Computed values

SrSnSe2 (P21/m) by r²SCAN+rVV10 -> volume of the conventional unit cell 233.6 Å³, number of formula units Z 2
BaAg2GeSi (I4mm) by r²SCAN-L -> unit-cell volume 226.0 Å³, number of atoms in the cell 10
HgCoF2 (R-3m) by r²SCAN+U+rVV10 -> cell volume (hexagonal axes, Z = 3) 209.5 Å³
PrMgSn (I4/mmm) by r2SCAN meta-GGA -> volume of the unit cell (Z = 4) 334.7 Å³
La2Ni4Al3 (Cmce) by r2SCAN meta-GGA -> cell volume V (36 atoms) 608.0 Å³, volume per atom 16.89 Å³
GeSe2 (P-3m1) by PBE+D3(BJ) -> conventional cell volume (Z = 1) 66.75 Å³
NbMo2Se4Te2 (P3m1) by rev-vdW-DF2 -> unit cell volume 207.8 Å³, number of formula units Z 1
C3PO2 (P1) by r2SCAN meta-GGA -> unit cell volume 145.4 Å³, number of atoms in the cell 12
SrAl2P2 (P63/mmc) by DFT (PBEsol) -> unit cell volume (Z = 2) 223.9 Å³
TiNbRu4PtAl3 (Amm2) by r2SCAN meta-GGA -> cell volume V (Z = 2) 287.3 Å³
Sb2O3 (P321) by r²SCAN+rVV10 -> unit-cell volume 109.8 Å³, number of atoms in the cell 5
HfTiLiCuSn4 (Pmm2) by DFT (PBEsol) -> unit cell volume 151.8 Å³, number of atoms in the cell 8, volume per atom 18.98 Å³
FeSi (P6/mmm) by r2SCAN meta-GGA -> cell volume V (6 atoms) 77.64 Å³
TaNbN2 (P-3m1) by MACE-MPA-0 (machine-learned potential) -> unit cell volume 86.58 Å³, number of formula units Z 2
chalcopyrite CuFeS2 by vdW-DF-cx -> unit cell volume (16 atoms) 276.2 Å³
BaZrFe4P4 (C2/m) by DFT (PBE) -> volume of the conventional unit cell (20 atoms) 298.3 Å³, volume per atom 14.92 Å³
Ca5ZnO6 (P2/m) by rigid-ion Morse (force field) -> unit-cell volume (Z = 1) 154.8 Å³
NiCuAl3 (P3m1) by SevenNet-l3i5 (machine-learned potential) -> volume of the conventional unit cell (5 atoms) 71.74 Å³
BaPdIn (C2/m) by DFT (PBEsol) -> conventional cell volume (Z = 4) 334.0 Å³
LiNbO3-type ZnSnO3 (R3c) by HSE06 hybrid DFT -> unit cell volume (hexagonal axes) 336.6 Å³, number of atoms in the cell 30, volume per atom 11.22 Å³
ZrSnS4 (Imma) by DFT (PBE) -> unit cell volume (24 atoms) 587.3 Å³, volume per atom 24.47 Å³
NbW3Ni4Ge4 (Pm) by r²SCAN+rVV10 -> unit-cell volume 161.5 Å³, number of atoms in the cell 12
K2TeCl4I2 (I4/mmm) by r2SCAN meta-GGA -> conventional cell volume 620.4 Å³, number of atoms in the cell 18, volume per atom 34.47 Å³
Cu2Se (Cmcm) by DFT (PBE) -> unit cell volume (Z = 4) 222.3 Å³
MnFeCo6Ni6 (P-6) by r2SCAN meta-GGA -> unit cell volume (Z = 1) 151.6 Å³, volume per atom 10.83 Å³
monoclinic CaC2-II by r2SCAN meta-GGA -> cell volume V 193.9 Å³, number of atoms in the cell 12, volume per atom 16.16 Å³
ThOF2 (Pm) by r2SCAN meta-GGA -> unit-cell volume 124.2 Å³, number of formula units Z 2
Sb2CuCS2 (Cm) by DFT (PBEsol) -> unit cell volume (12 atoms) 219.7 Å³
Cr3Te2O10 (P-1) by PBE+U -> cell volume 177.0 Å³, number of formula units Z 1
Ga3NPAs (P3m1) by PET-OMAD-S (machine-learned potential) -> unit cell volume (Z = 1) 107.0 Å³
NaCrSe2 (R-3m) by DFT-LDA -> conventional cell volume (hexagonal axes, 12 atoms) 232.3 Å³, volume per atom 19.36 Å³
NaTiCl3 (Pnma) by r²SCAN+U+rVV10 -> unit cell volume (Z = 4) 436.8 Å³, volume per atom 21.84 Å³